Computed values

r²SCAN gives MgIrPdGa [Pmmm, orthorhombic] a volume of 14.4 Å^3/atom. r²SCAN gives DyCoSi [Pnma, orthorhombic] a highest spin magnetic moment μ_spin in any atom-centred sphere with 4f moments left out of 1.01 Bohr magnetons, an average spin splitting in the highest 1 eV of occupied states of 0.044 eV, an average spin splitting within 1 eV above the conduction band minimum of 0.072 eV, a highest degree of spin polarisation of an electric current of 14 % and a ΔE (lowest non-altermagnetic order minus lowest altermagnetic order) of 22 meV per magnetic atom. r2SCAN+U predicts that Sr2V2O5 [Pnma, orthorhombic] has a D_calc of 4.83 g cm⁻³ and an energy relative to the most stable decomposition products of 22 meV/atom. r²SCAN gives Ba2Pd3Ga5 [Ibam, orthorhombic] a ρλ product along the least favorable axis of 46.2 ×10⁻¹⁶ Ω m². r2SCAN+rVV10 with HSE06 band edges predicts that a tetragonal BiOI (001)/cubic SiGe (110) stack has a VBO (BiOI relative to SiGe) of -1.94 eV. r²SCAN predicts that Y4FeBi [C2/c] has a principal EFG component Vzz at the Fe site of 1.64 ×10²¹ V/m², a quadrupole asymmetry parameter for iron of 0.11, a principal EFG component Vzz at the Bi site of 27.4 ×10²¹ V/m², a quadrupole asymmetry parameter for bismuth of 0.24, a Bi quadrupolar coupling constant CQ (absolute value) of 280 MHz and a highest NQR transition frequency for Bi of 46.4 MHz. r2SCAN+SOC predicts that Tl2CeAg2S4 [C2/m, monoclinic] has a valence-band spin-splitting energy of 0.00 meV, a valence-band linear Rashba/Dresselhaus spin-splitting coefficient of 0.00 eV Å, a conduction-band spin splitting of 0.00 meV and a spin-splitting parameter α of the conduction band of 0.00 eV Å. r²SCAN gives CeNiPN [P4/nmm] a magnetization M of 0.00 μ_B/atom. r2SCAN+rVV10 gives Fm-3m Co2MnSi(111) on P63/mmc InGaO3(0001) (remark: this method failed a lab check: work of separation) a work of separation per unit area of 2.23 J m-2. r²SCAN predicts that Sc2Pt5Zn [Pbam, orthorhombic] has a Drude plasma frequency of 2.19 eV, an rms Fermi velocity ⟨v_F²⟩^(1/2) of 5.81 ×10⁵ m/s, a ρλ of 62.0 ×10⁻¹⁶ Ω m², a lowest free-carrier plasma energy of 2.03 eV, a largest principal plasma frequency of 2.31 eV and a best-axis ρλ of 56.4 ×10⁻¹⁶ Ω m². r2SCAN+rVV10 gives monoclinic GeP [C2/m] an electron mass 21° off the ab-plane normal of 0.29 m₀, an electron mass parallel to the b-axis of 0.38 m₀ and an effective mass of electrons at an angle of 21° to the crystallographic a axis of 0.99 m₀. r²SCAN gives MgAl2SiP4 [Pc, monoclinic] a formation energy of -0.61 eV/atom. r²SCAN gives Cs4AgI3 [Cmmm, orthorhombic] (at p = 2 GPa) a mean electronic dielectric constant ε∞ of 3.290 and a long-wavelength refractive index n∞ averaged over polarisation directions of 1.814. r²SCAN predicts that CaB12H12 (calcium dodecahydro-closo-dodecaborate) [C2/c, monoclinic] has a hole eff. mass (11° from [10−1]) of 3.8 m₀, an effective mass of holes at 22° to the bc-plane normal of 6.3 m₀ and a hole effective mass along the b axis of 8.6 m₀. r2SCAN+rVV10 shifted to the HSE06 gap predicts that Na3Ac3US8 [R-3m, rhombohedral] has a refractive index perpendicular to the c axis at 589 nm of 2.18 and a n (E ∥ c, λ = 589 nm) of 2.01. r2SCAN+SOC gives p-type carriers in ordered inverse spinel magnesium gallate [P4122, tetragonal] a thermoelectric power at 600 K and a carrier density of 1e+18 cm⁻³ of 810 μV/K, a thermoelectric power at 600 K and a carrier density of 1e+19 cm⁻³ of 611 μV/K, a thermoelectric power at 600 K and a carrier density of 1e+20 cm⁻³ of 414 μV/K and a thermoelectric power at 600 K and a carrier density of 1e+21 cm⁻³ of 226 μV/K.